First-principles data

compound  symmetry  case  method  remark  result
2H-tungsten diselenide  P63/mmc  H–H defect pair (H_i–H_i)  HSE06 hybrid DFT  -  binding energy E_b for Fermi level at the valence band maximum (> 0 is attractive) -0.35 eV; binding energy E_b for Fermi level in the middle of the gap (> 0 is attractive) 0.96 eV; binding energy E_b for Fermi level at the conduction band minimum (> 0 is attractive) 1.86 eV; binding energy E_b for neutral defects (> 0 is attractive) 1.86 eV
zircon-type hafnium silicate  -  N–F defect pair (N_O–F_O)  r2SCAN meta-GGA  -  binding energy E_b for F_O^{+} + N_O^{2+} -> (F_O–N_O)^{3+} (> 0 is attractive) -0.50 eV; binding energy E_b for F_O^{+} + N_O^{+} -> (F_O–N_O)^{2+} (> 0 is attractive) -0.24 eV; binding energy E_b for F_O^{+} + N_O^{0} -> (F_O–N_O)^{+} (> 0 is attractive) 0.22 eV; binding energy E_b for F_O^{+} + N_O^{-} -> (F_O–N_O)^{0} (> 0 is attractive) 0.68 eV
α-alumina  -  Y–N defect pair (Y_Al–N_O)  HSE06 hybrid DFT  N_O–Y_Al(+4) may not be converged; the host may rearrange around N_O–Y_Al(+4)  binding energy E_b for N_O^{3+} + Y_Al^{+} -> (N_O–Y_Al)^{4+} (> 0 is attractive) 0.83 eV
β-silicon nitride  -  vacancy–P defect pair (Vac_Si–P_Si)  HSE06 hybrid DFT  the host may rearrange around P_Si–v_Si(0); P_Si–v_Si can rearrange into a lower defect; v_Si can rearrange into a lower defect  binding energy E_b for P_Si^{+} + Vac_Si^{-} -> (P_Si–Vac_Si)^{0} (> 0 is attractive) 1.57 eV
rutile tin dioxide  P42/mnm  Nb–Al defect pair (Nb_Sn–Al_Sn)  HSE06 hybrid DFT  -  binding energy E_b for Al_Sn^{0} + Nb_Sn^{+} -> (Al_Sn–Nb_Sn)^{+} (> 0 is attractive) 0.15 eV; binding energy E_b for Al_Sn^{-} + Nb_Sn^{+} -> (Al_Sn–Nb_Sn)^{0} (> 0 is attractive) 0.52 eV
beta-Ga2O3  C2/m  Cl on O's site next to N on O's site  HSE06 hybrid DFT  -  binding energy E_b for Cl_O^{+} + N_O^{+} -> (Cl_O–N_O)^{2+} (> 0 is attractive) -0.26 eV; binding energy E_b for Cl_O^{+} + N_O^{0} -> (Cl_O–N_O)^{+} (> 0 is attractive) 0.05 eV; binding energy E_b for Cl_O^{+} + N_O^{-} -> (Cl_O–N_O)^{0} (> 0 is attractive) 0.68 eV
wurtzite gallium nitride  -  In–Fe defect pair (In_Ga–Fe_Ga)  HSE06 hybrid DFT  -  binding energy E_b for Fermi level at the valence band maximum (> 0 is attractive) 0.07 eV; binding energy E_b for Fermi level in the middle of the gap (> 0 is attractive) 0.02 eV; binding energy E_b for Fermi level at the conduction band minimum (> 0 is attractive) 0.02 eV; binding energy E_b for neutral defects (> 0 is attractive) 0.02 eV
monoclinic hafnium oxide  -  O–Sn defect pair (O_i–Sn_Hf)  PBE0  -  binding energy E_b for Sn_Hf^{0} + O_i^{2+} -> (Sn_Hf–O_i)^{2+} (> 0 is attractive) 0.13 eV; binding energy E_b for Sn_Hf^{0} + O_i^{+} -> (Sn_Hf–O_i)^{+} (> 0 is attractive) 0.10 eV; binding energy E_b for Sn_Hf^{0} + O_i^{0} -> (Sn_Hf–O_i)^{0} (> 0 is attractive) -0.02 eV; binding energy E_b for Sn_Hf^{0} + O_i^{2-} -> (Sn_Hf–O_i)^{2-} (> 0 is attractive) 0.06 eV
m-zirconia  -  F–Ca defect pair (F_O–Ca_Zr)  HSE06 hybrid DFT  the host may rearrange around Ca_Zr(0)  binding energy E_b for neutral defects (> 0 is attractive) 4.12 eV
HZO  Pc  H–Mg defect pair (H_i–Mg_Hf), alloy in an ordered configuration  PBE0  the host may rearrange around Mg_Hf–H_i(+1); the host may rearrange around Mg_Hf(0)  binding energy E_b for Mg_Hf^{0} + H_i^{+} -> (Mg_Hf–H_i)^{+} (> 0 is attractive) 0.85 eV
w-aluminum nitride  -  vacancy–Ca defect pair (Vac_Al–Ca_Al)  HSE06 hybrid DFT  Ca_Al–v_Al(-4) may not be converged; Ca_Al–v_Al can rearrange into a lower defect; v_Al can rearrange into a lower defect  binding energy E_b for Fermi level at the conduction band minimum (> 0 is attractive) -0.68 eV
ZrSiO4  I41/amd  F on O's site next to a vacancy of Si  PBE0  F_O–v_Si(+1) can rearrange into a lower defect; the host may rearrange around F_O–v_Si(+1); F_O–v_Si can rearrange into a lower defect; v_Si(0) can rearrange into a lower defect; the host may rearrange around v_Si(0); v_Si can rearrange into a lower defect  binding energy E_b for F_O^{+} + Vac_Si^{0} -> (F_O–Vac_Si)^{+} (> 0 is attractive) 2.01 eV
zinc-blende gallium antimonide  F-43m  vacancy–Si defect pair (Vac_Sb–Si_Sb)  r2SCAN meta-GGA  Si_Sb–v_Sb(-2) can rearrange into a lower defect; the host may rearrange around Si_Sb–v_Sb(-2); Si_Sb–v_Sb can rearrange into a lower defect; v_Sb(-1) can rearrange into a lower defect; v_Sb can rearrange into a lower defect  binding energy E_b for Si_Sb^{-} + Vac_Sb^{-} -> (Si_Sb–Vac_Sb)^{2-} (> 0 is attractive) -0.04 eV
cubic indium oxide  -  vacancy–Zn defect pair (Vac_In–Zn_In)  PBE0  the host may rearrange around Zn_In–v_In(0); the host may rearrange around v_In(+1)  binding energy E_b for Zn_In^{-} + Vac_In^{+} -> (Zn_In–Vac_In)^{0} (> 0 is attractive) 1.34 eV
cuprite cuprous oxide  -  vacancy–N defect pair (Vac_Cu–N_O)  HSE06 hybrid DFT  -  binding energy E_b for Fermi level in the middle of the gap (> 0 is attractive) -0.47 eV; binding energy E_b for Fermi level at the conduction band minimum (> 0 is attractive) -1.48 eV
cubic yttrium oxide  Ia-3  F–Al defect pair (F_O–Al_Y)  r2SCAN meta-GGA  -  binding energy E_b for Al_Y^{+} + F_O^{+} -> (Al_Y–F_O)^{2+} (> 0 is attractive) 0.29 eV; binding energy E_b for Al_Y^{0} + F_O^{+} -> (Al_Y–F_O)^{+} (> 0 is attractive) 0.53 eV; binding energy E_b for Al_Y^{0} + F_O^{0} -> (Al_Y–F_O)^{0} (> 0 is attractive) 0.63 eV; binding energy E_b for Al_Y^{0} + F_O^{-} -> (Al_Y–F_O)^{-} (> 0 is attractive) 0.55 eV